First-principles data

With HSE06, we obtain for BaGeAs2O8 (space group C2/m) a unit cell volume (Z = 2) of 340.6 Å³. With PBE, we obtain for TaW2CN2 (space group Amm2) a unit cell volume of 127.4 Å³ and a number of atoms in the cell of 12. With r2SCAN+D3(BJ)-ATM+SOC, we obtain for orthorhombic SrCaMgPBi (space group No. 36) a unit cell volume of 576.8 Å³, a number of formula units Z of 4 and a volume per atom of 28.84 Å³. With WC, we obtain for orthorhombic CaCu4SbAs (space group No. 65) a unit cell volume of 461.7 Å³ and a number of formula units Z of 4. Calculations on trigonal HfPd2O6 (space group No. 162) with HSE06 yield a unit cell volume (Z = 1) of 98.94 Å³ and a volume per atom of 10.99 Å³. Calculations on tetragonal Mo5IrB4 (space group No. 83) with r2SCAN yield a unit cell volume of 112.8 Å³, a number of atoms in the cell of 10 and a volume per atom of 11.28 Å³. Calculations on rhombohedral RbNaNi2F6 (space group No. 155) with r2SCAN+rVV10 yield a unit cell volume (hexagonal axes) of 374.7 Å³ and a number of atoms in the cell of 30. Calculations on GaAlNP (space group P-4m2) with r2SCAN yield a unit cell volume (Z = 2) of 121.0 Å³. Calculations on Ta6Nb3Hg3N4 (space group P-31m) with PBEsol yield a unit cell volume of 472.3 Å³ and a number of formula units Z of 2. With MACE-MPA-0 (machine-learned potential), we obtain for HfV2N (space group Cmc21) a unit cell volume of 213.3 Å³ and a number of formula units Z of 4. With rMS-RPBEl, we obtain for trigonal TaCrC (space group No. 156) a unit cell volume of 35.35 Å³ and a number of formula units Z of 1. With PBE+U, we obtain for trigonal Nd3Fe5HfO14 (space group No. 150) a unit cell volume of 311.0 Å³ and a number of formula units Z of 1. With r2SCAN, we obtain for orthorhombic InAm2SbO7 (space group No. 74) a unit cell volume (44 atoms) of 595.3 Å³. With HSE06, we obtain for orthorhombic InAl4As3Sb2 (space group No. 44) a unit cell volume of 528.4 Å³, a number of formula units Z of 2 and a volume per atom of 26.42 Å³. With r2SCAN, we obtain for orthorhombic La3ZnO6 (space group No. 36) a unit cell volume (40 atoms) of 637.6 Å³. With r2SCAN+U, we obtain for monoclinic AgFe2Cl8 (space group No. 12) a unit cell volume (22 atoms) of 651.9 Å³. With r2SCAN, we obtain for orthorhombic Pt4AgTiCu4 (space group No. 47) a unit cell volume (Z = 1) of 140.0 Å³ and a volume per atom of 14.00 Å³. With r2SCAN+rVV10, we obtain for monoclinic Ba2Cu3VS6 (space group No. 15) a unit cell volume of 1028 Å³ and a number of atoms in the cell of 48. Calculations on monoclinic Y2Se3 (space group No. 12) with HSE06 yield a unit cell volume of 577.6 Å³ and a number of atoms in the cell of 20. Calculations on Y6Au5Sn (space group Cmmm) with PET-OMat-S (machine-learned potential) yield a unit cell volume of 576.0 Å³, a number of atoms in the cell of 24 and a volume per atom of 24.00 Å³. Calculations on tetragonal CBr4 (space group No. 121) with r2SCAN+rVV10 yield a unit cell volume of 290.9 Å³ and a number of formula units Z of 2. Calculations on rhombohedral Zn8Al15CrO32 (space group No. 166) with r2SCANh yield a unit cell volume (hexagonal axes, Z = 3) of 1579 Å³. Calculations on B2 CoSi with LDA yield a unit cell volume (2 atoms) of 20.45 Å³. With PBEsol, we obtain for Si2GeN4 (space group Imma) a unit cell volume of 249.4 Å³, a number of atoms in the cell of 28 and a volume per atom of 8.907 Å³.